Calculated properties

According to PET-MAD-S 1.6 (machine-learned potential), Mo$_5$Nb$_3$ (Fmmm) has a shear modulus (Hill average) of 69.66 GPa, a Young's modulus (Hill average) of 181.9 GPa, a Poisson's ratio (Hill average) of 0.306, a longitudinal speed of sound in a polycrystal of 5.108 km/s, a transverse speed of sound in a polycrystal of 2.703 km/s and an elastic Debye temperature of 353.2 K.

According to r²SCAN, the Mg$_{10}$N(150) surface (C2/m) has a surface energy of 0.71 J/m².